Crystal; Space group; Method; Result
Hf6Sn2B (hafnium tin boride); P-62m, #189; DFT (r2SCAN); "interband part of Im ε(ω) at a photon energy of 0.5 eV 29; interband part of Im ε(ω) at a photon energy of 0.75 eV 27; interband part of Im ε(ω) at a photon energy of 1 eV 23; interband part of Im ε(ω) at a photon energy of 1.25 eV 24; interband part of Im ε(ω) at a photon energy of 1.5 eV 26; interband part of Im ε(ω) at a photon energy of 2 eV 23"
YTiP2 (yttrium titanium phosphide); R-3m, #166; DFT (r2SCAN); "interband part of Im ε(ω) at a photon energy of 3 eV 12; interband part of Im ε(ω) at a photon energy of 5 eV 9.4"
LaCo2Si (lanthanum cobalt silicide); Cmcm, #63; DFT (r2SCAN); "interband part of Im ε(ω) at a photon energy of 0.5 eV 35; interband part of Im ε(ω) at a photon energy of 0.75 eV 31; interband part of Im ε(ω) at a photon energy of 1 eV 32; interband part of Im ε(ω) at a photon energy of 1.25 eV 31; interband part of Im ε(ω) at a photon energy of 1.5 eV 28; interband part of Im ε(ω) at a photon energy of 2 eV 21"
Rb-Ga compound RbGa7; R-3m, #166; DFT (r2SCAN); "interband part of Im ε(ω) at a photon energy of 0.5 eV 8.3; interband part of Im ε(ω) at a photon energy of 0.75 eV 9.2; interband part of Im ε(ω) at a photon energy of 1 eV 21; interband part of Im ε(ω) at a photon energy of 1.25 eV 27; interband part of Im ε(ω) at a photon energy of 1.5 eV 36; interband part of Im ε(ω) at a photon energy of 2 eV 36"
HfRhGe (hafnium rhodium germanide); P-62m, #189; DFT (r2SCAN); "interband part of Im ε(ω) at a photon energy of 0.5 eV 40; interband part of Im ε(ω) at a photon energy of 0.75 eV 24; interband part of Im ε(ω) at a photon energy of 1 eV 18; interband part of Im ε(ω) at a photon energy of 1.25 eV 20; interband part of Im ε(ω) at a photon energy of 1.5 eV 23; interband part of Im ε(ω) at a photon energy of 2 eV 18"
ScZr3Ni8; R3m; DFT (r2SCAN); "interband part of Im ε(ω) at a photon energy of 3 eV 17; interband part of Im ε(ω) at a photon energy of 5 eV 7.5"
LaInGe2 (lanthanum indium germanide); P4/mmm, #123; DFT (r2SCAN); "interband part of Im ε(ω) at a photon energy of 3 eV 12; interband part of Im ε(ω) at a photon energy of 5 eV 6.6"
Mg-Ni-Sn compound Mg2Ni3Sn2; R3m, #160; DFT (r2SCAN); "interband part of Im ε(ω) at a photon energy of 3 eV 16; interband part of Im ε(ω) at a photon energy of 5 eV 8.5"